Computed values

At the G0W0 from HSE06 with spin-orbit coupling level, BiAuLi2 (space group F-43m) shows an E_inv (G0W0, negative for inverted bands) of -2.83 eV and a G₀W₀ margin of the topological class of 2.02 eV.